Calculated properties

According to PET-OMat-S+D3(BJ) (machine-learned potential), rhombohedral ordered Hf0.25Zr0.75Cl2 (R3m, #160) has a unit cell volume (hexagonal axes) of 752.4 Å³ and a number of atoms in the cell of 36.

According to r2SCAN+rVV10, monoclinic InLaCs2Cl6 (P21/c, #14) has a cell volume (Z = 2) of 720.6 Å³.

According to r2SCAN, TbCu4Au (F-43m) has a unit cell volume (24 atoms) of 352.3 Å³.

At the PBE level, ZrWO4F2 (Pmmm) shows a conventional cell volume (Z = 1) of 129.5 Å³ and a volume per atom of 16.19 Å³.

According to r2SCAN, orthorhombic GaScBa2S5 (Ima2, #46) has a cell volume V (36 atoms) of 949.3 Å³.

According to MACE-MPA-0 (machine-learned potential), tetragonal Zn3AlRu6Ta2 (I4mm, #107) has a cell volume (Z = 2) of 350.9 Å³.

According to r2SCAN, rhombohedral BiTlF6 (R-3, #148) has a cell volume (hexagonal axes) of 397.2 Å³, a number of atoms in the cell of 24 and a volume per atom of 16.55 Å³.

According to PET-MAD-S 1.6 (machine-learned potential), GeSi4C5 (Imm2) has a unit cell volume (20 atoms) of 213.2 Å³.

At the r2SCAN level, Ba2TiSnO6 (Amm2) shows a unit cell volume (Z = 2) of 272.4 Å³.

At the MACE-MPA-0 (machine-learned potential) level, monoclinic SnAl7Ir2Ba2 (P2/m, #10) shows a unit cell volume of 268.9 Å³ and a number of formula units Z of 1.

According to PBEsol, hexagonal SnFe2Si (P-6m2, #187) has a conventional cell volume of 178.2 Å³ and a number of formula units Z of 3.

At the LDA level, tetragonal PtRhFe (I4mm, #107) (remark: not the ground state) shows a unit cell volume (Z = 2) of 77.57 Å³.

According to r2SCAN, weberite-type cadmium pyroantimonate has a unit-cell volume (44 atoms) of 547.4 Å³.

According to r2SCAN+rVV10, orthorhombic InYS3 (Ama2, #40) has a unit cell volume (20 atoms) of 543.0 Å³.

At the r2SCAN+rVV10 level, rhombohedral NaKHF (R3m, #160) shows a unit-cell volume (hexagonal axes, Z = 3) of 193.1 Å³.

At the HSE06 level, tetragonal TlNa2PSe4 (I-42m, #121) shows a volume of the unit cell of 461.3 Å³ and a number of formula units Z of 2.

According to PET-OMAD-S (machine-learned potential), orthorhombic Cu5P2 (Ibam, #72) has a unit cell volume (Z = 4) of 338.6 Å³ and a volume per atom of 12.09 Å³.

At the r2SCAN level, Ag2PdBr2Cl4 (Pnnm) shows a conventional cell volume (18 atoms) of 445.1 Å³.

At the vdW-DF-cx level, tetragonal Ba4SbTe2I (I4/mmm, #139) shows a unit cell volume (16 atoms) of 683.9 Å³ and a volume per atom of 42.74 Å³.

According to r2SCAN, hexagonal Ta3NdS6 (P6322, #182) has a unit cell volume (20 atoms) of 417.0 Å³.

At the SevenNet-0 (machine-learned potential) level, Zr2CSn MAX phase (P63/mmc, #194) shows a unit cell volume of 146.2 Å³, a number of formula units Z of 2 and a volume per atom of 18.27 Å³.

At the r2SCAN+SOC level, orthorhombic ZnCd4S2Se3 (Imm2, #44) shows a unit cell volume of 521.0 Å³ and a number of formula units Z of 2.

At the PBE+D3(BJ) level, orthorhombic Mo3SnS8 (Imm2, #44) shows a unit cell volume of 444.6 Å³ and a number of formula units Z of 2.

According to PET-OMat-S+D3(BJ) (machine-learned potential), rhombohedral ZnPtF6 (R-3, #148) has a unit cell volume (hexagonal axes, Z = 3) of 302.9 Å³.

At the r2SCAN level, orthorhombic GaY3Se6 (Cmc21, #36) shows a unit cell volume of 1047 Å³ and a number of formula units Z of 4.

At the PET-OMat-S+D3(BJ) (machine-learned potential) level, monoclinic cadmium sulfide (C2, #5) shows a cell volume (Z = 6) of 259.5 Å³.

According to PBE, orthorhombic Al3B4N6P (Imm2, #44) has a unit cell volume of 240.8 Å³ and a number of formula units Z of 2.

According to PET-OMat-S+D3(BJ) (machine-learned potential), rhombohedral CdSc4As4S (R3m, #160) has a cell volume (hexagonal axes, 30 atoms) of 816.2 Å³.

According to r2SCAN, monoclinic GaAlCo4La4 (C2, #5) has a volume of the conventional unit cell of 405.5 Å³, a number of atoms in the cell of 20 and a volume per atom of 20.27 Å³.

According to BEEF-vdW, N (C2/c) has a cell volume (8 atoms) of 173.0 Å³.

According to r2SCAN+rVV10, GdMnSc30Te16S32 (Pmm2) has a cell volume V (80 atoms) of 1991 Å³.

According to r2SCAN+rVV10, monoclinic K2Zn3Se4O12 (C2/c, #15) has a unit cell volume (84 atoms) of 1315 Å³ and a volume per atom of 15.66 Å³.